DFT-r2SCAN gives CSiVZr (P$\bar{3}$m1) a volume of the conventional unit cell (Z = 2) of 109.6 Å³.
DFT-r2SCAN gives CuGaPt$_{2}$ (P4/mmm) a volume of the conventional unit cell (4 atoms) of 55.84 Å³.
DFT-r2SCAN gives Cr$_{2}$S$_{2}$Se (P$\bar{1}$) a volume of the conventional unit cell (Z = 2) of 181.8 Å³.
DFT-r2SCAN predicts that PaCu4Al8 (I4/mmm) has a volume of the conventional unit cell (Z = 2) of 392.6 Å³.